Computed values

| Formula | Symmetry | Method | net magnetic moment μ [μ_B/atom] |
|---|---|---|---|
| Ce2Ni2Sn | Immm | DFT-PBE | 0.29 |